We ran DFT (PBEsol) on In4N4SZn (R3m, #160) (ε_biax = +1% in the (0001) plane) and found that its lowest q = 0 optical phonon frequency ν_opt (minus sign if imaginary) is 43.00 cm^-1.
When PdPtCl6 (R-3) is calculated with DFT (PBEsol), the lowest q = 0 optical phonon frequency ν_opt (minus sign if imaginary) is 98.60 cm^-1.
We ran DFT (PBEsol) on GeNi2PdSi2 (P4mm, #99) and found that its lowest q = 0 optical phonon frequency ν_opt (minus sign if imaginary) is 93.63 cm^-1.
We ran DFT (r2SCAN) on HfO2 (P4_2/nmc, #137) (sheared by +3.6% between the [001] and [110] axes) and found that its lowest q = 0 optical phonon frequency ν_opt (minus sign if imaginary) is 70.93 cm^-1.
We ran DFT (r2SCAN) on GaAlSb2 (P2/m) and found that its lowest q = 0 optical phonon frequency ν_opt (minus sign if imaginary) is 39.87 cm^-1, its mean phonon thermal conductivity κph at a temperature of 300 K is 21.01 W/(m·K) and its κl,avg (300 K, no isotope scattering) is 21.37 W/(m·K).
When F6FeNb (Fm-3m, #225) (+1% (001) biaxial strain, out-of-plane dimension fixed) is calculated with DFT (r2SCAN) (remark: doubtful: the run may have ended in a false, metastable or unconverged electronic or spin state), the lowest q = 0 optical phonon frequency ν_opt (minus sign if imaginary) is -973.6 cm^-1.
We ran DFT (r2SCAN) on BeGeK2Te4 (I-4, #82) (+3% (001) biaxial strain, out-of-plane dimension fixed) and found that its lowest q = 0 optical phonon frequency ν_opt (minus sign if imaginary) is 30.12 cm^-1, its average ε∞ is 6.755 and its static refractive index n(0) averaged over directions is 2.599.
When Sc2CH2 (P-3m1, #164) (+1% (0001) biaxial strain, out-of-plane dimension fixed) is calculated with hybrid DFT (HSE06), the lowest q = 0 optical phonon frequency ν_opt (minus sign if imaginary) is 211.8 cm^-1.
When Cu2GePd6 (C2/m, #12) is calculated with DFT (PBEsol), the lowest q = 0 optical phonon frequency ν_opt (minus sign if imaginary) is 57.23 cm^-1.
When MgAgP (P4/nmm) is calculated with PET-MAD-S 1.6 (machine-learned potential), the lowest q = 0 optical phonon frequency ν_opt (minus sign if imaginary) is 42.23 cm^-1.
When Cd2Zr3O8 (C2/m) is calculated with DFT (PBEsol), the lowest q = 0 optical phonon frequency ν_opt (minus sign if imaginary) is 88.43 cm^-1, the average ε∞ is 4.566 and the static refractive index n(0) averaged over directions is 2.137.
When F4MgRbTl (I4mm, #107) is calculated with DFT (r2SCAN), the lowest q = 0 optical phonon frequency ν_opt (minus sign if imaginary) is 52.62 cm^-1, the average ε∞ is 2.624, the static refractive index n(0) averaged over directions is 1.620 and the optical anisotropy Δn (ne − no) is -0.055.
When Au2GaY2 (Cmmm, #65) is calculated with DFT (r2SCAN), the lowest q = 0 optical phonon frequency ν_opt (minus sign if imaginary) is 62.28 cm^-1.
We ran DFT (r2SCAN) on Al2Fe3Si (P4/mmm, #123) and found that its lowest q = 0 optical phonon frequency ν_opt (minus sign if imaginary) is 162.8 cm^-1.
When SrZn2F6 (C2/m) (+2.4% biaxial strain in the (001) plane, other dimensions held) is calculated with DFT (PBEsol), the lowest q = 0 optical phonon frequency ν_opt (minus sign if imaginary) is 72.64 cm^-1, the average ε∞ is 2.254 and the static refractive index n(0) averaged over directions is 1.501.
We ran hybrid DFT (HSE06) on CGe2Pb2Sn (I-4m2, #119) and found that its lowest q = 0 optical phonon frequency ν_opt (minus sign if imaginary) is 41.01 cm^-1.
We ran N12 on Cu2HgSnS4 (I-42m) and found that its lowest q = 0 optical phonon frequency ν_opt (minus sign if imaginary) is 49.56 cm^-1.
When Ni2Ga2Sn (P-3m1) (-1.5% biaxial strain in the (0001) plane) is calculated with HSE03, the lowest q = 0 optical phonon frequency ν_opt (minus sign if imaginary) is 108.5 cm^-1.
We ran PET-OMat-S (machine-learned potential) on MgScPt (Cmcm) (-1.5% biaxial strain in the (001) plane) and found that its lowest q = 0 optical phonon frequency ν_opt (minus sign if imaginary) is 72.41 cm^-1.
When AlNi6Zr (P4/mmm, #123) is calculated with HISS, the lowest q = 0 optical phonon frequency ν_opt (minus sign if imaginary) is 142.7 cm^-1.
We ran SevenNet-l3i5 (machine-learned potential) on TaIrRhZn (I-4m2) and found that its lowest q = 0 optical phonon frequency ν_opt (minus sign if imaginary) is 62.86 cm^-1.
We ran DFT (PBEsol) on ordered Lu2TiMg0.5Zn0.5N (I4/mmm, #139) (in the Sc4Ti2MgZnN2 lattice) and found that its lowest q = 0 optical phonon frequency ν_opt (minus sign if imaginary) is -50.55 cm^-1.
When Al3Co2Ir (P4/mmm, #123) is calculated with DFT (PBEsol), the lowest q = 0 optical phonon frequency ν_opt (minus sign if imaginary) is 126.6 cm^-1.
We ran DFT (r2SCAN) on W2RuNi (Pmm2) (+2% uniaxial strain along [001]) and found that its lowest q = 0 optical phonon frequency ν_opt (minus sign if imaginary) is 72.67 cm^-1.
We ran DFT (PBEsol) on Cu2Sc3Zn (P4/mmm, #123) (ε_[110] = -1%, uniaxial) and found that its lowest q = 0 optical phonon frequency ν_opt (minus sign if imaginary) is 102.2 cm^-1.
We ran EAM (force field) on AlMo2 (Fmmm, #69) (remark: doubtful: it relaxed to a cell whose proportions differ from the given one's by over 8%) and found that its lowest q = 0 optical phonon frequency ν_opt (minus sign if imaginary) is 87.05 cm^-1.
When CuInSSe (I2_12_12_1, #24) is calculated with SevenNet-0 (machine-learned potential), the lowest q = 0 optical phonon frequency ν_opt (minus sign if imaginary) is 51.07 cm^-1.
We ran PET-OMAD-S (machine-learned potential) on chalcopyrite As2CdGe (sheared by +2.4% between the [001] and [110] axes) and found that its lowest q = 0 optical phonon frequency ν_opt (minus sign if imaginary) is 39.68 cm^-1.
We ran DFT (r2SCAN) on PtWZr6 (I4/mmm, #139) (ε_[110] = -0.8%, uniaxial) and found that its lowest q = 0 optical phonon frequency ν_opt (minus sign if imaginary) is 98.72 cm^-1.
We ran DFT (r2SCAN) on Br4InNaRb2 (P2/m, #10) and found that its lowest q = 0 optical phonon frequency ν_opt (minus sign if imaginary) is 26.03 cm^-1.
When NTa (P-62m, #189) (ε_biax = +0.8% in the (0001) plane) is calculated with DFT (PBEsol), the lowest q = 0 optical phonon frequency ν_opt (minus sign if imaginary) is 146.6 cm^-1.
We ran hybrid DFT (HSE06) on IrN2 (P2_1/c, #14) (ε_biax = +2.4% in the (010) plane) and found that its lowest q = 0 optical phonon frequency ν_opt (minus sign if imaginary) is 174.1 cm^-1.